## hexagonal RuZrB (P-62m, no. 189), (30-31) face
r²SCAN results
surface energy σ: 2.90 J/m2

## hexagonal RuLaP (P63/mmc, no. 194)
SCAN results
atomic volume: 20.5 A^3/atom

## Sr2NiCu3Si2 (P3m1), (11-20) surface, 4.1 Å film
HSE results
remark: doubtful: it includes the strain energy of another functional's geometry
surface energy σ: 1.02 J/m2

## GaZr4N3 (P63/mmc)
r²SCAN results
electronic density of states at the Fermi level N(E_F): 0.24 per eV per atom

## tetragonal In3CoY4 (P4/mmm, no. 123)
r2SCAN+SOC results
μ_orb of Co (spins ∥ c): 0.057 Bohr magnetons
Co orbital moment for magnetization along the a axis: 0.065 Bohr magnetons

## cubic scandium sesquioxide, pair made of substitutional Zr on the Sc site and substitutional N on the O site
HSE results
binding energy of the complex (isolated defects minus complex) for Fermi level in the middle of the gap: 0.63 eV
binding energy of the complex (isolated defects minus complex) for Fermi level at the conduction band minimum: 0.11 eV
binding energy of the complex (isolated defects minus complex) for neutral pair from neutral constituents: 3.68 eV

## BaAg2Au9 (R-3m)
r²SCAN results
bulk resistivity times mean free path along the axis where the product is largest: 20.4 ×10⁻¹⁶ Ω m²

## tetragonal Zr2Ba2O5 (P4/mmm, no. 123)
r²SCAN results
Hill-averaged shear modulus G_H: 78.15 GPa
polycrystalline Young's modulus (Hill): 191.8 GPa
elastic tensor component C11: 310.0 GPa
elastic tensor component C12: 94.76 GPa
elastic tensor component C13: 55.23 GPa
elastic tensor component C33: 131.4 GPa

## monoclinic Na(C2H5O2N)(NO3) (glycine sodium nitrate) (Cc, no. 9), mobile holes (h⁺)
r2SCAN+SOC results
Seebeck coefficient at room temperature and a carrier concentration of 1e+18 cm⁻³: 686 μV/K
Seebeck coefficient at room temperature and a carrier concentration of 1e+19 cm⁻³: 488 μV/K
Seebeck coefficient at room temperature and a carrier concentration of 1e+20 cm⁻³: 289 μV/K
Seebeck coefficient at room temperature and a carrier concentration of 1e+21 cm⁻³: 92 μV/K

## La14ZnIn (P4/mmm)
r²SCAN results
partial DOS of La 5d states at E_F per eV and La atom: 0.88
partial DOS of La 4f states at E_F per eV and La atom: 0.099
partial DOS of Zn 3d states at E_F per eV and Zn atom: 0.009
partial DOS of In 5s states at E_F per eV and In atom: 0.014
partial DOS of In 5p states at E_F per eV and In atom: 0.57

## trigonal ScAcTeO6 (P312, no. 149)
HSE06+BSE results
E_b^exc of the direct-exciton ground state: 0.741 eV
n(589 nm) with excitonic effects: 1.960

## rutile germanium(IV) oxide, pair made of substitutional Al on the Ge site and substitutional Al on the Ge site
HSE results
remark: shallow levels aren't counted
highest stable charge state: 0 e
most negative stable charge state: -2 e

## tetragonal Sn3Ir4ScSr2 (P-4m2, no. 115)
r²SCAN results
⟨q_Bader⟩(Sr): 1.41 e
⟨q_Bader⟩(Sc): 1.55 e
⟨q_Bader⟩(Ir): -1.38 e
⟨q_Bader⟩(Sn): 0.38 e

## cubic Cr3NaRb4Br12 (Im-3m, no. 229)
r2SCAN+U+rVV10 results
total magnetic moment per atom: 0.55 Bohr magnetons per atom

## LaBi3S6 (P21/m)
HSE06+SOC results
intrinsic conductivity normalised by the scattering time τ along the axis of highest σ at 900 K: 0.0029 ×10¹⁸ per Ω m s
σ_2/τ (undoped, 900 K): 0.0023 ×10¹⁸ per Ω m s
undoped electrical conductivity over relaxation time along the third principal axis at 900 K: 0.0017 ×10¹⁸ per Ω m s

## orthorhombic GaZn2CuSr (Imm2, no. 44), (010) face, 8.5 Å thin film
GGA-PBEsol results
work function φ: 3.55 eV

## rhombohedral NpHIBr (R3m, no. 160)
r2SCAN+rVV10 results
average Bader volume of Np: 20.4 Å3
average Bader volume of H: 7.7 Å3
average Bader volume of I: 41.1 Å3
average Bader volume of Br: 34.7 Å3

## SrNbIr2Al (I-4m2)
r²SCAN results
electronic density of states at the Fermi level N(E_F): 0.83 per eV per atom

## monoclinic AgSbTe (C2/m, no. 12)
r²SCAN results
shear elastic modulus: 13 GPa
E: 33 GPa

## stannite copper cadmium tin selenide, substitutional Cr on the Cu site, 1 out of 10
MS-B86bl results
remark: doubtful: the moment doesn't fit the electron count, so bands are partly filled on this k-mesh
net spin magnetisation per cell: 4.75 Bohr magnetons
largest single-site spin moment (m_max): 3.991 Bohr magnetons

## tetragonal In4CuMg5 (P4/mmm, no. 123)
r²SCAN results
shear elastic modulus: 16.1 GPa
E: 43.7 GPa
Poisson ratio (ν): 0.36
crystal density: 5.05 g cm⁻³
B: 50.9 GPa
Ranganathan–Ostoja-Starzewski anisotropy index: 1.3

## MnTiF6·6H2O (R-3)
r2SCAN+U+rVV10 results
phonon free energy at 50 K: 175 meV atom⁻¹
phonon free energy at 100 K: 173 meV atom⁻¹
phonon free energy at 200 K: 164 meV atom⁻¹
phonon free energy at 298 K: 149 meV atom⁻¹
phonon free energy at 600 K: 74 meV atom⁻¹
phonon free energy at 1000 K: -69 meV atom⁻¹

## orthorhombic InRbCs2P2 (Ibam, no. 72), H at an interstitial site, at the defect's most favorable μ limit
r2SCAN+rVV10 with HSE06 band edges results
midgap formation energy: 0.71 eV

## Ba3SiSe5 (Pnma)
r2SCAN+rVV10 results
atomic volume: 30.2 A^3/atom

## monoclinic Mg5CuO6 (C2/m, no. 12)
r2SCAN+U results
crystal density: 4.16 g cm⁻³
energy above the convex hull of competing phases: 30 meV atom⁻¹

## orthorhombic AgTeO4 (Pca21, no. 29)
r2SCAN shifted to the HSE06 gap results
n_∞: 2.60
ion-clamped dielectric constant: 6.77
n(589 nm): 4.08
long-wavelength birefringence: 0.325
birefringence at a wavelength of 589 nm: 1.533
lowest photon energy with direct absorption coefficient α_dir ≥ 1 μm⁻¹: 1.91 eV

## FrNa2TaSe4 (I-42m)
r2SCAN+rVV10 results
distance to the convex hull: 30 meV atom⁻¹
crystal density: 4.80 g cm⁻³
DFT+SOC formation energy: -1.196 eV per atom

## BiSb (R3m)
BEEF-vdW results
B_0: 26 GPa

## rhombohedral C4Cl3CoO4Pb (R3, no. 146)
HSE06+D3(BJ) results
B_0: 8 GPa

## monoclinic Fe2Pr2Si2C (C2/m, no. 12)
r²SCAN results
heat of formation: -0.51 eV per atom

## Mg4PdGa (C2/c)
r²SCAN results
interband ε_2 at 3 eV: 7.7
interband ε_2 at 5 eV: 2.4

## tetragonal SnMgAg2Se4 (I-42m, no. 121), conduction electrons
r2SCAN+SOC results
remark: The undoped crystal's own electrons and holes change the coefficient by 10 μV/K or more up to 10¹⁸ per cm³ at 600 K and up to 10¹⁹ at 900 K, and the second set's often at heavier doping and lower temperature too. Those values hang on the gap, and on giving electrons and holes the same relaxation time. r2SCAN usually makes a gap too narrow. HSE06 gives these bands a gap of 0.97 eV
Seebeck coefficient at room temperature and a carrier concentration of 1e+18 cm⁻³: -217 μV/K
Seebeck coefficient at room temperature and a carrier concentration of 1e+19 cm⁻³: -78 μV/K
Seebeck coefficient at room temperature and a carrier concentration of 1e+20 cm⁻³: -26 μV/K